crystal & symmetry & method & ZT_max (n-type, T = 600 K, κph scaled from 300 K) \\
\hline
Cu4CdZnSn2S8 & P-42m & derived from AMSET without the carriers' screening of phonons (r2SCAN's bands fitted to HSE06's, with spin-orbit coupling), and from the phonons' Boltzmann equation (r2SCAN) & 0.14 \\